Calculated properties

r2SCAN+U shifted to the HSE06 gap run on Mg14CoMnO16 (space group No. 47) finished: refractive index for 589 nm light polarised parallel to the a-axis = 1.75, n (E ∥ b, λ = 589 nm) = 1.74, n_c(589 nm) = 1.77
r2SCAN+rVV10 shifted to the HSE06 gap run on ErTmH2I4 (space group No. 187) finished: ordinary index n_o at 589 nm (E ⊥ c) = 2.43, n_c(589 nm) = 2.39